Calculated properties

r²SCAN run on HfZr12Zn3 [P4/mmm] finished: G = 45.5 GPa, elastic modulus (E) = 118 GPa, Poisson's ratio = 0.29, calculated density = 7.19 g cm⁻³, incompressibility K = 95.4 GPa, universal elastic anisotropy index = 0.48
r²SCAN run on Sr2Bi2O7 [Imma] finished: G = 65 GPa, elastic modulus (E) = 165 GPa
r²SCAN run on In3GaGe10N16 [P1] finished: G = 88 GPa, elastic modulus (E) = 225 GPa